Calculated properties

When CoPd6Au in P4/mmm is calculated with r²SCAN, the D(EF) is 0.99 per eV per atom. We ran r²SCAN on Mg₃BaSi₂ in C2/m, monoclinic and found that its elastic tensor component C11 is 94.3 GPa, its elastic tensor component C12 is 23.5 GPa, its elastic tensor component C13 is 21.4 GPa, its elastic tensor component C22 is 98.4 GPa, its elastic tensor component C23 is 29.5 GPa and its elastic tensor component C33 is 83.6 GPa. We ran r2SCAN+SOC on conduction electrons in double perovskite NbHoBa₂O₆ and found that its S at carrier concentration 1e+18 cm⁻³ and T = 600 K is -736 μV K⁻¹, its S at carrier concentration 1e+19 cm⁻³ and T = 600 K is -538 μV K⁻¹, its S at carrier concentration 1e+20 cm⁻³ and T = 600 K is -340 μV K⁻¹ and its S at carrier concentration 1e+21 cm⁻³ and T = 600 K is -146 μV K⁻¹. We ran r²SCAN on Sn₃AsP₂ in I4/mmm, tetragonal and found that its imaginary dielectric function ε2 (interband only) at 3 eV is 20 and its imaginary dielectric function ε2 (interband only) at 5 eV is 3.3. When fluorite CdF₂ is calculated with OFR2, the longitudinal velocity of sound is 4.91 km s⁻¹, the transverse sound speed cT is 2.25 km s⁻¹ and the Debye temperature θD is 317 K. As measured, it has a longitudinal speed of sound of 4.838 km/s (fluorite, 295 K, Hill average of single-crystal constants, ultrasonic pulse), a transverse speed of sound of 2.274 km/s (fluorite, 295 K, Hill average of single-crystal constants, ultrasonic pulse) and a Debye temperature of 317 K (CaF2 type, 298 K, diffraction, X-ray Debye-Waller factors). When K2US3 in C2/m is calculated with r2SCAN+rVV10, the mean K Bader volume is 21.0 Å³, the mean U Bader volume is 20.1 Å³ and the mean S Bader volume is 33.9 Å³. We ran r²SCAN on GaPd₂Te in P2₁/c, monoclinic and found that its Pd 4d orbital occupancy per atom is 9.2, its occupied Pd 4d band center relative to the Fermi level is -3.41 eV, its Ga 4s orbital occupancy per atom is 1.2, its occupied Ga 4s band center relative to the Fermi level is -6.73 eV, its Ga 4p orbital occupancy per atom is 2.0 and its occupied Ga 4p band center relative to the Fermi level is -3.79 eV. We ran PBE0 on the carbon-oxygen pair (C_Si–O_N) in beta-Si₃N₄ (remark: some electrons of C_Si–O_N(-3) may be the host's own) and found that its (2−/3−) level relative to the valence band maximum is 5.41 eV. We ran r2SCAN with HSE06 band edges on a nitrogen atom occupying an oxygen lattice site (N_O) in Pd₃CaBa₂O₆ in Fmmm, orthorhombic (Wyck. pos. 16m, x/a = 0, y/b = 0.12, z/c = 0.19) and found that its number of unpaired electrons in the 0 charge state is 1 and its number of unpaired electrons in the -1 charge state is 0.00. When GaCuMg₂Se₄ in C2, monoclinic is calculated with ωB97X, the calculated electronic band gap is 6.7 eV. We ran GGA-PBEsol on LuZrCo4 in F-43m and found that its total magnetic moment per atom is 0.0 Bohr magnetons per atom. When In₃Au₃Ba in Pmmn, orthorhombic is calculated with r²SCAN, the plasma energy ħω_p is 4.34 eV, the Fermi velocity vF (rms) is 6.81 ×10⁵ m/s, the electrical resistivity times electron MFP is 19.2 ×10⁻¹⁶ Ω m², the lowest plasma frequency ωp is 3.77 eV, the maximum plasma frequency is 4.97 eV and the product of resistivity and electron mean free path along the most favourable axis is 14.4 ×10⁻¹⁶ Ω m². When Mo₂Ta₅ in C2/m, monoclinic is calculated with r²SCAN, the minimum Ta–Mo interatomic distance is 2.72 Å. When p-type transport in LaH₆P₃O₆ in P1̄, triclinic is calculated with HSE06+SOC, the max. power factor/τ (T = 300 K) is 5.7 ×10¹⁰ W/(m K² s), the max. power factor/τ (T = 600 K) is 7.9 ×10¹⁰ W/(m K² s) and the max. power factor/τ (T = 900 K) is 7.8 ×10¹⁰ W/(m K² s). We ran r2SCAN+rVV10 on Pu₃PaNa₃Se₈ in R3̄m, rhombohedral and found that its total magnetic moment per atom is 1.1 Bohr magnetons per atom. We ran r²SCAN on a-Co₅₉Fe₂₈Y₁₃ (at.%) (remark: a learned potential made the glass) and found that its ρ is 7.54 g cm⁻³. When Co2Ni5Rh5 in C2/m is calculated with r²SCAN, the Co 3d orbital occupancy per atom is 7.6, the occupied Co 3d band center relative to the Fermi level is -2.96 eV, the Ni 3d orbital occupancy per atom is 8.7, the occupied Ni 3d band center relative to the Fermi level is -2.18 eV, the Rh 4d orbital occupancy per atom is 8.3 and the occupied Rh 4d band center relative to the Fermi level is -3.06 eV. When Zn₆MgY₂ in P3̄m1, trigonal is calculated with r²SCAN, the width of the hyperbolic frequency range is 0.00 eV and the average interband ε₂ between 800 and 2500 nm is 48. We ran r2SCAN+rVV10 on Pmmn Cu3Al(100) on P-6m2 LiPd(10-10) and found that its work of separation per unit area is 3.33 J m-2, its closest atomic contact across the interface is 2.43 Å and its contact potential difference Φ(Cu₃Al) − Φ(LiPd) is 0.405 eV. When GaNiSi in P4/nmm, tetragonal is calculated with r²SCAN, the L* value is 67, the a* is 5, the yellowness (b*) is -18 and the C* (CIELAB color) is 19. We ran r2SCAN+rVV10 on ordered ZnSe₀.₂₅S₀.₇₅ in P4̄3m, cubic and found that its mass density is 4.51 g cm⁻³, its energy relative to the most stable decomposition products is 8 meV atom⁻¹ and its cohesive energy is 3.26 eV/atom. When TaP(001) deposited on TaSb₂(201̄) is calculated with r2SCAN+rVV10, the closest atomic contact across the interface is 2.64 Å. We ran rVV10 on an antimony atom occupying a selenium lattice site (Sb_Se) in MoNbS₃Se in P1, triclinic (1 out of 6) and found that its DOS near EF (about ±0.4 eV) is 0.490 states/eV per atom. When ZrSe₂S in P2₁/m, monoclinic (at 600 kelvin) is calculated with r2SCAN+rVV10, the frequency at 50% cumulative lattice thermal conductivity for 100 nm grains is 66 cm-1 and the frequency at 90% cumulative lattice thermal conductivity for 100 nm grains is 186 cm-1. When Zn₂Pt₉Fe in P4/mmm, tetragonal is calculated with r2SCAN+SOC, the MAE density is 0.75 MJ/m³ and the magneto-crystalline anisotropy energy E_MCA is 0.83 meV per magnetic atom. When Al₂Rh in Fd3̄m, cubic is calculated with r²SCAN (remark: metallic, and in good metals electrons carry most of the heat), the K/μ is 2.13, the longitudinal elastic wave velocity (vl) is 6.28 km s⁻¹, the S-wave velocity VS is 3.38 km s⁻¹, the average elastic wave velocity vm is 3.77 km s⁻¹, the Debye temperature θD is 456 K and the theoretical minimum κL is 1.2 W/m-K. When SnCdCu₂Se₂S₂ in C2, monoclinic is calculated with r²SCAN, the minimum Cu–S interatomic distance is 2.28 Å, the minimum Cu–Se interatomic distance is 2.45 Å, the minimum Sn–S interatomic distance is 2.46 Å and the minimum Cd–S interatomic distance is 2.56 Å. We ran r2SCAN+U on TiFeBa₂O₆ in P3m1, trigonal and found that its mean Ba Bader volume is 21.2 Å³, its mean Fe Bader volume is 7.0 Å³, its mean Ti Bader volume is 6.9 Å³ and its mean O Bader volume is 12.5 Å³. We ran DFT-LDA on Ti₂Ta₂CN₃ in Pm, monoclinic (remark: doubtful: it includes the strain energy of another functional's geometry) and found that its formation energy is -1.3 eV/atom. We ran r2SCAN+U on alpha-MoNiO₄ and found that its total magnetic moment per atom is 0.3 Bohr magnetons per atom. We ran HSE on MnRuIrMgC in Pmmm, orthorhombic (remark: not the ground state) and found that its volume per atom is 13 Å3/atom. We ran GGA-PBEsol on SrO₂ in Cmcm, orthorhombic (uniaxial [001] strain of +2.25%, laterally clamped) and found that its low-frequency dielectric constant is 8.